Calculated properties

## Mo1 Ti4 (space group #87)
r²SCAN results
cell parameter a: 7.247 Å
unit cell dimension c: 3.202 Å
crystal density: 5.677 g/cm3
mean NN distance: 2.661 Å

## K3NaBe2H8 (space group P-3m1)
r²SCAN results
⟨V$_{Bader}$⟩(K): 21.2 Å3
⟨V$_{Bader}$⟩(Na): 9.4 Å3
⟨V$_{Bader}$⟩(Be): 2.2 Å3
⟨V$_{Bader}$⟩(H): 14.1 Å3